DFT results

- trigonal HfTiVN$_{3}$ (space group P3m1): r²SCAN near-Fermi-level density of states (DOS, window half-width ≈ 0.2 eV) 0.495 states/eV per atom
- WFeIr2 (space group P4/mmm): PBEsol near-Fermi-level density of states (DOS, window half-width ≈ 0.2 eV) 0.622 states/eV per atom, ⟨v$_{F}$⟩ 4.124 10⁵ m/s, modulus of rigidity (Hill average) 222.8 GPa, Young's modulus (Voigt–Reuss–Hill average) 554.3 GPa, c$_{11}$ 573.6 GPa, c$_{12}$ 254.8 GPa
- trigonal Cu$_{2}$ZrP$_{2}$ (space group P-3m1): vdW-DF3-opt1 near-Fermi-level density of states (DOS, window half-width ≈ 0.2 eV) 0.148 states/eV per atom
- Cr3Ir (space group Pm-3n): PBEsol (remark: doubtful: the average over energy may be far from the value at the Fermi level itself, and can even change the other way) near-Fermi-level density of states (DOS, window half-width ≈ 0.2 eV) 1.465 states/eV per atom
- BaPtGa$_{3}$, (100) slab, roughly 11 Å in thickness, outermost Ga sites occupied by In: PBEsol near-Fermi-level density of states (DOS, window half-width ≈ 0.2 eV) 0.563 states/eV per atom
- orthorhombic Sn$_{2}$Te$_{2}$Se (space group Cmc2$_{1}$): HSE06 near-Fermi-level density of states (DOS, window half-width ≈ 0.2 eV) 0.400 states/eV per atom
- tetragonal Mg$_{2}$La$_{3}$Ag (space group P4/mmm), (110) surface, 11.0-Å-thick slab: r2SCAN+SOC near-Fermi-level density of states (DOS, window half-width ≈ 0.2 eV) 1.069 states/eV per atom
- RuNiSn4 (space group R-3m): BEEF-vdW near-Fermi-level density of states (DOS, window half-width ≈ 0.2 eV) 0.575 states/eV per atom
- tetragonal Ag$_{6}$CdGa (space group P4/mmm): OFR2 near-Fermi-level density of states (DOS, window half-width ≈ 0.2 eV) 0.304 states/eV per atom
- ThCr2Si2-type BaRu2As2 (space group I4/mmm), (101) surface, 11.8 Å film: rev-vdW-DF2 near-Fermi-level density of states (DOS, window half-width ≈ 0.2 eV) 0.702 states/eV per atom
- AlSc2Zr (space group P4/mmm): PBEsol near-Fermi-level density of states (DOS, window half-width ≈ 0.2 eV) 0.926 states/eV per atom, ⟨v$_{F}$⟩ 2.851 10⁵ m/s, modulus of rigidity (Hill average) 45.65 GPa, Young's modulus (Voigt–Reuss–Hill average) 114.5 GPa, c$_{11}$ 128.4 GPa, c$_{12}$ 38.21 GPa
- RuCo6Ni (space group P4/mmm): SOGGA near-Fermi-level density of states (DOS, window half-width ≈ 0.2 eV) 1.356 states/eV per atom, degree of spin polarisation around E$_{F}$ -24.44 %, maximum site-projected spin moment 1.597 μB